* Pt7Li (space group Fm-3m): GFN1-xTB (tight binding) volume of the conventional unit cell 500.3 Å³, number of atoms in the cell 32
* monoclinic NbAlO4 (space group C2/m): DFT-PBEsol volume of the conventional unit cell 282.1 Å³, number of formula units Z 4, volume per atom 11.75 Å³
* Sc2IrLi (space group Fm-3m): SevenNet-0 (machine-learned potential) volume of the conventional unit cell 280.8 Å³, number of formula units Z 4, volume per atom 17.55 Å³
* HgBe3Se4 (space group P-43m): PET-OMat-S (machine-learned potential) volume of the conventional unit cell (8 atoms) 163.1 Å³
* Li2CuMn3O8 (space group Cm): DFT-r2SCAN volume of the conventional unit cell 268.8 Å³, number of formula units Z 2, volume per atom 9.600 Å³
* Y2LaGe4 (space group Immm): DFT-r2SCAN volume of the conventional unit cell (14 atoms) 324.2 Å³
* Cr3Mo5 (space group P4/mmm): DFT-PBEsol volume of the conventional unit cell 110.8 Å³, number of formula units Z 1
* Ti3C2Cl (space group P-3m1): DFT-PBEsol volume of the conventional unit cell (6 atoms) 72.42 Å³
* Ag10Cu3Au (space group Pm): PET-OMat-S (machine-learned potential) volume of the conventional unit cell (Z = 1) 232.8 Å³, volume per atom 16.63 Å³
* AlCuNi2 (space group Pmmm): DFT-r2SCAN volume of the conventional unit cell 45.08 Å³, number of atoms in the cell 4, volume per atom 11.27 Å³
* AuPt (space group R-3m): PET-MAD-S 1.6 (machine-learned potential) volume of the conventional unit cell (hexagonal axes, Z = 3) 97.92 Å³
* AgAu (space group C2/m): DFT-HSE06 volume of the conventional unit cell (4 atoms) 70.17 Å³